DFT results

formula & space group & case & functional & directionally averaged mean tensile surface stress f [N/m] \\
\hline
SbTeSe3 & P21/m & (001) surface, ending in half a plane of Te over Se & r²SCAN+rVV10 & 0.2 \\